Computed values

compound & space group & functional & remark & calculated direct band gap deformation potential ∂E$_{g}$,dir/∂ln V [eV] & bulk modulus B [GPa] \\
\hline
HoWO$_{4}$Cl & #12 & r2SCAN meta-GGA & 4f levels left out & -0.95 & 79.7 \\
C$_{16}$H$_{10}$Cu$_{3}$N$_{7}$S$_{3}$ & #1 & r²SCAN+rVV10 & - & -0.40 & 14.4 \\
RbNaHfF$_{6}$ & #163 & r2SCAN meta-GGA & - & -1.95 & 20.7 \\
Sn$_{3}$(PO$_{4}$)$_{2}$ & #15 & r2SCAN meta-GGA & - & 4.15 & 21.8 \\